GGA-PBEsol gives Ga2AsN (Cm) a unit cell volume (24 atoms) of 387.5 Å³.
r²SCAN predicts that Ti2WRu5B2 (P4/mbm) has a unit cell volume (Z = 2) of 256.8 Å³ and a volume per atom of 12.84 Å³.
SevenNet-0 (machine-learned potential) gives Li2Ga2SO3 (Pc) a unit cell volume (16 atoms) of 211.3 Å³ and a volume per atom of 13.21 Å³.
r²SCAN predicts that Cs2Cr3Te6 (No. 12) has a unit cell volume (Z = 2) of 753.5 Å³.
GGA-PBEsol predicts that HfNiGe (No. 62) has a unit cell volume (12 atoms) of 178.4 Å³.
MS0 predicts that VSi2 (Pnma) has a unit cell volume (12 atoms) of 161.6 Å³.
r2SCAN+rVV10 gives TiBF (No. 63) a unit cell volume (Z = 4) of 130.9 Å³.
r²SCAN predicts that CaSc2ThO6 (No. 26) has a unit cell volume (Z = 2) of 257.2 Å³.
r²SCAN predicts that Zr7TaNi8As8 (No. 6) has a unit cell volume (24 atoms) of 363.1 Å³ and a volume per atom of 15.13 Å³.
BEEF-vdW predicts that PtSbSe (No. 31) has a unit cell volume of 141.6 Å³, a number of atoms in the cell of 6 and a volume per atom of 23.59 Å³.
r²SCAN predicts that Zr2NbHfSi4 (Pm) has a unit cell volume (Z = 1) of 134.7 Å³ and a volume per atom of 16.83 Å³.
Stillinger-Weber (force field) gives HgS (P63mc) a unit cell volume (Z = 8) of 402.0 Å³ and a volume per atom of 25.13 Å³.
rev-vdW-DF2 gives WVSe2Te2 (No. 187) a unit cell volume of 136.3 Å³ and a number of atoms in the cell of 6.
r²SCAN predicts that NdMg2 (Fd-3m) has a unit cell volume of 654.0 Å³ and a number of formula units Z of 8.
SevenNet-l3i5 (machine-learned potential) predicts that ZnSnSeO6 (No. 149) has a unit cell volume of 104.4 Å³, a number of atoms in the cell of 9 and a volume per atom of 11.60 Å³.
GFN1-xTB (tight binding) gives PbGe4Si7 (No. 8) a unit cell volume of 579.2 Å³ and a number of formula units Z of 2.